Simulation summary

Q: What does anisotropic Eliashberg theory in r²SCAN give for C1 Cu1 Nb2 S2 (P3m1)?
A: The T$_c$ (anisotropic Eliashberg, r2SCAN, any SOC correction included) is 3.7 K.

Task: estimate the anisotropic Eliashberg theory in r²SCAN result for P3 Pd1 (Im$\bar{3}$) (spin-orbit: if heavy).
Answer: T$_c$ (anisotropic Eliashberg, r2SCAN, any SOC correction included) 7.7 K

Q: What does anisotropic Eliashberg theory in r²SCAN give for Zr4N3 (R-3m)?
A: The T$_c$ (anisotropic Eliashberg, r2SCAN, any SOC correction included) is 6.6 K.